crystal & space group & functional & unit-cell volume (Z = 2) [Å³] \\
\hline
Pd$_3$Zr & I4/mmm & AM05 & 125.7 \\